First-principles data

formula  space group  case  theory  remark  result
NiGaSi2O6  #146  R3 order with 46% unlike pairs  vdW-DF2  doubtful: it includes the strain energy of another functional's geometry  configurational energy relative to the ordered R3 structure containing 100% unlike pairs -173.5 meV atom⁻¹
VFe2Ni6  #12  -  DFT (r2SCAN)  -  average atomic basin volume of vanadium from Bader analysis 9.5 Å³; average atomic basin volume of iron from Bader analysis 10.7 Å³; average atomic basin volume of nickel from Bader analysis 11.4 Å³
thorium titanate  #15  -  DFT (r2SCAN)  -  electron band mass 5.10 m_e
SrPdSn2Ge  I4mm  -  DFT (r2SCAN)  -  450 nm reflectance 60 %; 550 nm reflectance 57 %; 633 nm reflectance 54 %; 650 nm reflectance 54 %
NbRu3Si2  P4/mmm  -  DFT (LDA)  -  density of states N(E) averaged over approximately EF ± 0.2 eV 0.565 states/eV per atom
TlPbSbCl6  #163  -  r²SCAN+rVV10 shifted to the HSE06 gap  -  long-wavelength index of refraction 2.04; ε_inf 4.17; index of refraction n for 589 nm light 2.14; zero-frequency electronic birefringence Δn(0) 0.028; Δn at 589 nm 0.027; Abbe number 14
Sc4Ir2CuZn  #166  -  DFT (r2SCAN)  -  optical dielectric constant (real part, 633 nm) -0.44; ε2 at 633 nm 9.8
AcBiOSe2  #129  -  r²SCAN+rVV10  -  effective mass of conduction electrons within the a–b plane 0.12 m_e; c-axis electron effective mass 14 m_e
Ti3BrCl7  #1  -  r²SCAN+U+rVV10  -  EFG Vzz (Br) 2.54 ×10²¹ V/m²; η of the EFG at Br 0.19; magnitude of e²qQ/h at the Br site 18.9 MHz; maximum bromine nuclear quadrupole resonance (NQR) frequency 9.52 MHz
ScMnFe  Imma  (011) surface, ending in half a plane of Fe over Sc  DFT (r2SCAN)  -  outward shift δz of outer Fe atoms with respect to mid-slab -0.17 Å
C4H6Te2  #43  -  r²SCAN+D3(BJ)  -  atomic volume 15.5 Å³ per atom
Cs2Ag2Cd2Te3Se  #5  -  DFT-PBEsol  doubtful  average ε∞ 7.340; directionally averaged long-wavelength refractive index 2.709
Pb2Sn2HgTe5  #8  -  PET-MAD-S 1.6 (machine-learned potential)  -  lowest Γ-point phonon frequency excluding acoustic modes (imaginary reported as negative) 14.85 1/cm
HfRu6Al5  Immm  99Ru Mössbauer spectrum  DFT (r2SCAN)  -  mean isomer shift δ with respect to metallic ruthenium -0.36 mm/s
Mg2Al2Te4Se  #164  -0.5% uniaxial strain along [1-100]  ωB97X  -  computed Eg 5.73 eV
scheelite calcium tungstate  -  Gd_Ca center  r²SCAN with HSE06 band edges  further charges may be stable  no-phonon line energy for hole trapping by the defect in charge state 0 4.44 eV; reorganisation energy λ for hole capture by a centre of charge 0 0.96 eV; mean energy of the phonons coupled to hole capture by a centre of charge 0 84 meV; lower bound on the Huang–Rhys factor S for hole capture in charge state 0 11.4; classical barrier ΔEb for non-radiative hole capture in the 0 charge state 3.16 eV; free-to-bound emission peak (radiative hole capture, initial q = 0) 3.48 eV